Simulation summary

- SrAu2Zn2 in P4/nmm, no. 129: MACE-MPA-0 (machine-learned potential) lowest Γ-point phonon frequency excluding acoustic modes (imaginary reported as negative) 20.28 cm-1